Simulation summary

Formula	Symmetry	Method	Result
Mg₄Rh₃Ir	R3̄m	revTPSS	cell volume V (hexagonal axes) 353.9 Å³; number of atoms in the cell 24
AgGaCl₄	P4̄2c	HSE06	cell volume V (12 atoms) 395.0 Å³
RbAu₂PTe₄	I222	HSE06	conventional cell volume 587.9 Å³; number of atoms in the cell 16
zinc-blende GaP	F4̄3m	r2SCAN+rVV10	cell volume V (8 atoms) 160.7 Å³; volume per atom 20.09 Å³
HfTe₂Se	P2₁/m	r2SCAN+rVV10	cell volume (Z = 2) 213.6 Å³
SrIr₂In₉	P6/mmm	PBEsol	conventional cell volume 287.2 Å³; number of formula units Z 1
hcp Pd	P63/mmc	EAM (force field)	cell volume (2 atoms) 29.65 Å³
YbB₆	Pm3̄m	r2SCANh	unit cell volume (Z = 1) 69.79 Å³